Formula, Space group, Case, Theory, Remark, Highest optical phonon frequency at Γ [cm-1]
CdRb₂F₂Cl₂, "I4/mmm, no. 139", at a pressure of 4.5 GPa, AM05, without LO-TO splitting, 409
Ba7Ir(BO3)6, R-3, -, r2SCAN, without LO-TO splitting, 1327
intermetallic Ti₅Al, "Cmmm, no. 65", -, r2SCAN, without LO-TO splitting, 300
ZrRbS₂F, "P2₁/m, no. 11", -, r²SCAN+rVV10, without LO-TO splitting, 510
NiRhTaO₆ (nickel rhodium tantalum oxide), "P4₂nm, no. 102", -, r²SCAN+U, without LO-TO splitting, 819
Ra₂YMoO₆ (radium yttrium molybdenum oxide), "Fm3̄m, no. 225", -, PBEsol, without LO-TO splitting, 751
Ti₃Pd₄Sb₄ (titanium palladium antimonide), "I4̄2m, no. 121", -, r2SCAN, without LO-TO splitting, 249
HfTiO4, P-421m, -0.5% biaxial strain in the (001) plane, PBEsol, without LO-TO splitting, 810